Simulation summary

* Th4Ge3Se (space group I4/mmm): the RPA on the volume (on r2SCAN's orbitals) RPA equilibrium volume 27.12 Å^3/atom